formula  space group  theory  result
rhombohedral VNbC2 (vanadium niobium carbide)  R-3m, rhombohedral  DFT-LDA  cell volume V (hexagonal axes, 12 atoms) 117.8 Å³; volume per atom 9.816 Å³
hexagonal YHg2 intermetallic  P6/mmm, hexagonal  r2SCAN meta-GGA  conventional cell volume 71.52 Å³; number of formula units Z 1
tetragonal Hg4 S1 Se1 Te2  I-42m, tetragonal  Stillinger-Weber (force field)  unit cell volume (16 atoms) 479.4 Å³
orthorhombic Hf1 O8 Si2 Zr1  Pmmm, orthorhombic  MACE-MPA-0 (machine-learned potential)  conventional cell volume 128.3 Å³; number of atoms in the cell 12; volume per atom 10.69 Å³